MS-PBEl predicts that Cr3Ga [Pm-3n, No. 223] has a conventional cell volume (Z = 2) of 93.57 Å³. PBEsol+D3(BJ) gives Cs3KAu2AsP [Pm, No. 6] a conventional cell volume (8 atoms) of 243.9 Å³ and a volume per atom of 30.49 Å³. vdW-DF-cx predicts that simple cubic bismuth [Pm-3m, No. 221] has a cell volume of 33.88 Å³ and a number of atoms in the cell of 1. r2SCAN+rVV10 gives SrPuBr4 [R-3m, No. 166] a unit cell volume (hexagonal axes, 18 atoms) of 581.2 Å³. r2SCAN predicts that PdCu3 [P6_3/mmc, No. 194] has a volume of the unit cell of 99.02 Å³ and a number of formula units Z of 2. SG4 gives ordered Zr0.25Ti0.75Si [Cm, No. 8] a cell volume of 244.3 Å³ and a number of atoms in the cell of 16. HSE06 gives Rb2SiAsP [Ima2, No. 46] a cell volume V (20 atoms) of 627.6 Å³. r2SCAN gives ordered Cs0.75Na0.25Te [Immm, No. 71] a volume of the unit cell (16 atoms) of 798.4 Å³ and a volume per atom of 49.90 Å³. r2SCAN+rVV10 predicts that PAt3O4 [P2/c, No. 13] has a cell volume V (Z = 4) of 769.6 Å³. PBEsol predicts that Fe3InC [Pm-3m, No. 221] has a unit cell volume of 55.27 Å³ and a number of atoms in the cell of 5. PBE gives TiW7 [Im-3m, No. 229] a cell volume of 257.7 Å³ and a number of atoms in the cell of 16. r2SCAN predicts that YIn [Cmcm, No. 63] has a unit cell volume (8 atoms) of 226.6 Å³.